HSE06 hybrid DFT predicts that Br6Cu2Ru (R-3) (remark: another spin order may be lower) has a magnetic moment of 2.00 μB/formula unit.
mBJ gives Mn2ZrTiO6 (R3) (remark: not the ground state) a magnetic moment of 10.0 μB/formula unit.
r2SCAN meta-GGA gives B8Dy5Si2 (P4/mbm) (remark: 4f moments left out) a net magnetic moment of 0.00 μB per formula unit.
HSE06 hybrid DFT predicts that CrN2Zr (P4/mmm) (remark: another spin order may be lower) has a total magnetic moment of 2.98 μB/formula unit.
r2SCAN+D4 predicts that Ag13Cd3 (Amm2) has a total magnetization per formula unit of 0.00 Bohr magnetons.
r2SCAN+U predicts that dugganite-type Mn3O14P2Pb3Te has a total spin moment of 5.00 μB/formula unit.
r2SCAN meta-GGA gives Li6Si4Sr (R-3c) a net magnetic moment of 0.00 μB/formula unit.
HSE06+D3 predicts that MoS2Se2W (Cmc2_1) has a total spin moment of 0.00 μB/formula unit.
r2SCAN meta-GGA predicts that Fe2Nb (I4/mmm) has a total magnetic moment of 3.7 μB/formula unit.
PBEsol+SOC predicts that NpSb (Fm-3m) has a net magnetic moment of 3.49 μB per formula unit.
GGA-PBEsol predicts that Co2OTe (P3m1) (remark: another spin order may be lower) has a net magnetic moment of 2.61 μB/formula unit.
r2SCAN meta-GGA gives AgHgIS (Pmc2_1) a total magnetic moment of 0.00 μB per formula unit.